According to r2SCAN meta-GGA, Al48Ge11O96Si in C2/m, No. 12 has a total spin moment of 0.00 μB/formula unit.
According to r2SCAN+rVV10, AlGe2N3 in Pca2_1, No. 29 has a total spin moment of 0.00 μB/formula unit.
According to r2SCAN meta-GGA, Li4O8ScTi3 in P-4m2, No. 115 (remark: the magnetic order is undecided) has a total spin moment of 0.13 μB/formula unit.
At the PBE+rVV10L level, IrO3V in R3c, No. 161 (remark: not the ground state) shows a total spin moment of 0.00 μB/formula unit.